| formula | theory | remark | mean bond length [angstrom] | ΔEf [eV atom⁻¹] |
|---|---|---|---|---|
| non-crystalline SiBBaOxNy (Si:B:Ba = 59:25:16, O:N = 45:55) | r2SCAN+rVV10 | a learned potential made the glass | 1.997 | -1.857 |